Calculated properties

Mg2CdZn2Se5 (I-4m2) by DD-r²SCANH with spin-orbit coupling → minimum direct energy gap less the fundamental gap with the dielectric-dependent hybrid DD-r²SCANH 0.00 eV
Ruddlesden-Popper ZrBa$_2$O$_4$ by DD-r²SCANH with spin-orbit coupling → minimum direct energy gap less the fundamental gap with the dielectric-dependent hybrid DD-r²SCANH 0.16 eV
rhombohedral CoBO$_3$ (R$\bar{3}$c) by DD-r²SCANH → minimum direct energy gap less the fundamental gap with the dielectric-dependent hybrid DD-r²SCANH 0.06 eV